DFT results

When cubic gallium monophosphide is calculated with HSE06+D3, the volume of the conventional unit cell (Z = 4) is 157.9 Å³.
We ran PW91 on AlAs2Ga2N in No. 44 and found that its unit cell volume is 224.3 Å³, its number of formula units Z is 2 and its volume per atom is 18.69 Å³.
When PbTeO3 in P21/m is calculated with SevenNet-l3i5 (machine-learned potential), the conventional cell volume (Z = 2) is 183.7 Å³.
We ran HSE06 on CNb3O2 in No. 38 and found that its conventional cell volume (12 atoms) is 140.0 Å³.
We ran LDA on Heusler InMgPd2 and found that its unit cell volume (Z = 4) is 252.7 Å³ and its volume per atom is 15.79 Å³.
We ran HSE06 on delafossite CuO2Sm and found that its volume of the unit cell (hexagonal axes, 12 atoms) is 198.4 Å³ and its volume per atom is 16.53 Å³.
We ran PBE+D3(BJ) on Cl4CuZn in No. 115 and found that its cell volume V is 140.2 Å³ and its number of atoms in the cell is 6.
When CaFeO8S2 in No. 12 is calculated with HSE06, the unit cell volume is 308.9 Å³ and the number of formula units Z is 2.
When L11 CuNi in No. 166 is calculated with PBE, the cell volume V (hexagonal axes) is 67.67 Å³ and the number of atoms in the cell is 6.
We ran r²SCAN+U on F6NbV in No. 148 and found that its unit-cell volume (hexagonal axes, 48 atoms) is 685.0 Å³.
When wolframite-type ScTaO4 in P2/c is calculated with PBEsol, the unit-cell volume (12 atoms) is 139.2 Å³.
When F6GaKMn in No. 74 is calculated with PBE+U, the unit cell volume is 588.6 Å³, the number of atoms in the cell is 36 and the volume per atom is 16.35 Å³.